Calculated properties

compound & symmetry & functional & unit-cell volume [Å³] & number of formula units Z \\
\hline
Ru3Ni5Ge2Si2 & #156 & DFT (PBEsol) & 142.8 & 1 \\